First-principles data

crystal & symmetry & theory & remark & result \\
\hline
Sc2AlSi2 & P4/mbm & r2SCAN meta-GGA & - & cell volume (Z = 2) 173.3 Å³ \\
AlGaS₃ & Cc & r2SCAN meta-GGA & - & unit cell volume 437.4 Å³; number of formula units Z 4; volume per atom 21.87 Å³ \\
PtLa₂Ge & Amm2 & HISS & - & unit cell volume 212.4 Å³; number of atoms in the cell 8; volume per atom 26.55 Å³ \\
Bi₂Mg₇ & P-31m & DFT (PBEsol) & - & conventional cell volume 218.8 Å³; number of formula units Z 1; volume per atom 24.31 Å³ \\
Ga₈Zn₇AgSc₄₈C₁₆ & Fm-3m & r2SCAN meta-GGA & - & unit-cell volume (Z = 4) 5760 Å³; volume per atom 18.00 Å³ \\
Al₂In₄B₂Sb₃As₅ & Pm & r2SCAN meta-GGA & - & unit cell volume (16 atoms) 402.2 Å³ \\
α-Cr & - & DFT (PBE) & doubtful & unit cell volume (2 atoms) 23.05 Å³ \\
Ba₂KSe₂Cl & P3m1 & vdW-DF-cx & - & cell volume V 209.9 Å³; number of atoms in the cell 6; volume per atom 34.98 Å³ \\